DFT results

MgCd4Te5 in I-4m2, -1% biaxial strain in the (001) plane; AM05; energy relative to the unstrained cell: 0.862 meV/atom; mean in-plane stress, positive in tension: -0.405 GPa
InGaZnO4 in R3m, #160, -3% biaxial strain in the (0001) plane, other dimensions held; SevenNet-0 (machine-learned potential); energy relative to the unstrained cell: 25.96 meV/atom; mean in-plane stress, positive in tension: -12.27 GPa
CsK3Cl4 in Cmmm, #65, +1.5% biaxial strain in the (010) plane; PET-OMAD-S (machine-learned potential); energy relative to the unstrained cell: 1.836 meV/atom; mean in-plane stress, positive in tension: 0.579 GPa
Zr2Ir3Cd2 in R-3m, -2.4% uniaxial strain along [1-100]; PET-OMat-S (machine-learned potential); energy relative to the unstrained cell: 4.991 meV/atom; uniaxial stress, positive in tension: -3.504 GPa
ZrMoSi in Pnma, #62, +1.5% biaxial strain in the (001) plane; PET-OMat-S (machine-learned potential); energy relative to the unstrained cell: 7.995 meV/atom; mean in-plane stress, positive in tension: 4.932 GPa
hexagonal-diamond Ge, +2% uniaxial strain along [1-100], other dimensions held; vdW-DF3-opt2; energy relative to the unstrained cell: 3.315 meV/atom; uniaxial stress, positive in tension: 2.388 GPa
Cs2OsO2F4 in C2/m, #12, +2.4% uniaxial strain along [001]; SevenNet-l3i5 (machine-learned potential); energy relative to the unstrained cell: 0.489 meV/atom; uniaxial stress, positive in tension: 0.305 GPa
Ba2AgAuSb2 in Pc, #7, +1% uniaxial strain along [100]; r2SCAN; energy relative to the unstrained cell: 0.522 meV/atom; uniaxial stress, positive in tension: 0.524 GPa
Sr2SiF8 in C2/m, #12, +2% uniaxial strain along [001]; r2SCAN; energy relative to the unstrained cell: 1.950 meV/atom; uniaxial stress, positive in tension: 2.177 GPa
GeSi2 in P3m1, +2.4% uniaxial strain along [0001], other dimensions held; MS1; energy relative to the unstrained cell: 7.956 meV/atom; uniaxial stress, positive in tension: 4.866 GPa
Pd3Co in P6_3/mmc, #194, +1.5% biaxial strain in the (0001) plane, other dimensions held; MACE-MPA-0 (machine-learned potential); energy relative to the unstrained cell: 6.996 meV/atom; mean in-plane stress, positive in tension: 4.918 GPa
As2Se3 in R-3m, #166, +2.4% biaxial strain in the (0001) plane; optPBE-vdW; energy relative to the unstrained cell: 8.570 meV/atom; mean in-plane stress, positive in tension: 2.298 GPa